Calculated properties

We ran r²SCAN+rVV10 on NpHBr5 [C2/c] and found that its volume of the conventional unit cell (28 atoms) is 860.2 Å³.
We ran DFT-LDA on MgPbCdSnTe₄ [#10] and found that its volume of the conventional unit cell (Z = 1) is 231.2 Å³.
We ran MACE-MPA-0 (machine-learned potential) on SnZnO₂ [#160] and found that its volume of the conventional unit cell (hexagonal axes) is 376.1 Å³, its number of formula units Z is 6 and its volume per atom is 15.67 Å³.
When ScGaInN3 [Pm] is calculated with DFT (PBEsol), the volume of the conventional unit cell (12 atoms) is 135.2 Å³.
When VAu5 [P2/m] is calculated with DFT (PBEsol), the volume of the conventional unit cell is 99.84 Å³ and the number of atoms in the cell is 6.
When H3Se2 [P1] is calculated with rev-vdW-DF2 (remark: doubtful: two programs disagree under rev-vdW-DF2), the volume of the conventional unit cell is 168.3 Å³ and the number of formula units Z is 2.
When W5N6 [P63/mcm] is calculated with DFT (PBE), the volume of the conventional unit cell (Z = 2) is 236.3 Å³ and the volume per atom is 10.74 Å³.
We ran DFT (r2SCAN) on Ta₆B₄C₅ [#164] and found that its volume of the conventional unit cell is 155.7 Å³ and its number of formula units Z is 1.
When Na₄H₂O₂BrCl [#6] is calculated with PBEsol+D3(BJ), the volume of the conventional unit cell (Z = 1) is 148.8 Å³ and the volume per atom is 14.88 Å³.
When Lu2ScAlO6 [P4/mmm] is calculated with DFT (PBE), the volume of the conventional unit cell is 115.0 Å³ and the number of formula units Z is 1.
When Mg2Pb [Fm-3m] is calculated with DFT (r2SCAN), the volume of the conventional unit cell is 316.2 Å³ and the number of atoms in the cell is 12.
We ran r²SCAN+rVV10 on Cd14GeTe16 [Pmm2] and found that its volume of the conventional unit cell (31 atoms) is 1066 Å³.
When Hf₂CrN [#194] is calculated with r²SCAN+rVV10 (remark: not the ground state), the volume of the conventional unit cell (8 atoms) is 122.0 Å³.
We ran DFT (r2SCAN) on SrCu₂Pb₂ [#129] and found that its volume of the conventional unit cell is 238.1 Å³ and its number of atoms in the cell is 10.
When MnTcO4Cl [C2/m] is calculated with r²SCAN+U, the volume of the conventional unit cell (Z = 4) is 520.0 Å³.
We ran HSEsol on Bi₃ScO₆ [#148] and found that its volume of the conventional unit cell (hexagonal axes, Z = 6) is 938.4 Å³.
When Cu₃Se₂S [#44] is calculated with r²SCAN+rVV10, the volume of the conventional unit cell is 226.3 Å³ and the number of formula units Z is 2.
We ran DFT (PBEsol) on tetragonal perovskite strontium zirconium trioxide and found that its volume of the conventional unit cell (20 atoms) is 274.9 Å³.
We ran hybrid DFT (HSE06) on Ca₃V₁₂O₂₉(BO₃) [#1] and found that its volume of the conventional unit cell (Z = 1) is 654.7 Å³.
When β-dimagnesium diphosphate is calculated with DFT (r2SCAN), the volume of the conventional unit cell (Z = 2) is 234.5 Å³.
When MoWO₆ [#99] is calculated with DFT (PBE), the volume of the conventional unit cell is 115.5 Å³, the number of formula units Z is 1 and the volume per atom is 14.44 Å³.
When RbAuS₂ [#127] is calculated with r²SCAN+SOC, the volume of the conventional unit cell (8 atoms) is 214.3 Å³.
When Na3Li2InO4 [C2] is calculated with DFT (PBEsol), the volume of the conventional unit cell (20 atoms) is 281.9 Å³ and the volume per atom is 14.09 Å³.
We ran DFT (PBEsol) on CsB3H [I4/mmm] and found that its volume of the conventional unit cell is 297.6 Å³ and its number of atoms in the cell is 20.